Within r2SCAN with HSE06 band edges, Ag4P2S7 (C2/c) is found to have an n-type doping limit below the CBM of 1.74 eV.